DFT results

With r2SCAN+rVV10, we obtain for NaGeSe2 (P2/m, #10) a cell volume V of 207.5 Å³ and a number of atoms in the cell of 8.
With r2SCAN+U, we obtain for NiFeVO5 (C2/c, #15) a cell volume V (Z = 4) of 383.4 Å³ and a volume per atom of 11.98 Å³.
Calculations on PdIn2SiSe6 (P1, #1) with r2SCAN+rVV10 yield a cell volume V (80 atoms) of 2016 Å³ and a volume per atom of 25.20 Å³.
With r²SCAN, we obtain for ordered Mg0.25Hg0.5Zn0.25Te (R3m, #160) a cell volume V (hexagonal axes) of 798.7 Å³ and a number of atoms in the cell of 24.
Calculations on cubic SrHfO3 with MACE-MPA-0 (machine-learned potential) yield a cell volume V of 70.98 Å³ and a number of formula units Z of 1.
With TM, we obtain for antiperovskite Sc3SnC a cell volume V (Z = 1) of 91.59 Å³.
With r²SCAN, we obtain for CaAu5 (F-43m, #216) a cell volume V of 473.6 Å³ and a number of formula units Z of 4.
With r2SCAN+rVV10, we obtain for Tl4Sn2SiO3(PO4)2 (P2_1, #4) a cell volume V of 711.6 Å³ and a number of atoms in the cell of 40.